First-principles data

When Ga3AsP2 (Cmc21) is calculated with PET-OMat-S (machine-learned potential), the volume of the conventional unit cell is 523.3 Å³, the number of atoms in the cell is 24 and the volume per atom is 21.80 Å³.